## Al1 Lu3 O6 (R-3)
r2SCAN results
density: 8.71 g/cm³
decomposition energy (negative if stable): 33 meV atom⁻¹
E_coh per atom: 7.07 eV/atom

## Ho2O2BrCl (Pmma)
PBE results
density: 6.01 g/cm³
decomposition energy (negative if stable): 27 meV atom⁻¹

## GaCl (gallium monochloride) (Cmcm)
PBE results
density: 3.34 g/cm³
decomposition energy (negative if stable): 67 meV atom⁻¹
E_coh per atom: 2.76 eV/atom

## Cr1 Ge3 La1 (P63/mmc)
r2SCAN results
density: 6.85 g/cm³
decomposition energy (negative if stable): 4 meV atom⁻¹
E_coh per atom: 4.31 eV/atom
total density of states (TDOS) at EF: 0.27 per eV per atom

## N4 Sc2 W1 (Fd-3m)
r2SCAN results
density: 6.43 g/cm³
E_coh per atom: 6.44 eV/atom

## Ir2 Si2 U1 (I4/mmm)
r2SCAN results
density: 13.64 g/cm³
decomposition energy (negative if stable): -99 meV atom⁻¹
E_coh per atom: 6.79 eV/atom
total density of states (TDOS) at EF: 0.38 per eV per atom

## Br2 F4 Ir1 K2 (C2/m)
r2SCAN results
density: 4.18 g/cm³
decomposition energy (negative if stable): 21 meV atom⁻¹
E_coh per atom: 3.63 eV/atom

## Ca2 Mg1 N3 Ni3 (P42/mmc)
PBEsol results
density: 4.43 g/cm³
total density of states (TDOS) at EF: 0.49 per eV per atom